First-principles data

With HSE12s, we obtain for Ga3 Ru7 (C2/m) an average volume per atom of 13.4 Å^3/atom.
Calculations on Ge5 Ni2 Pt3 Ti5 (C2) with PET-OMat-S+D3(BJ) (machine-learned potential) yield an average volume per atom of 16.3 Å^3/atom.
With HSE, we obtain for Ba4Nb2O9 (P63/m) an average volume per atom of 17.6 Å^3/atom.
Calculations on C1 In2 S1 (I-42d) with LDA yield an average volume per atom of 20.2 Å^3/atom.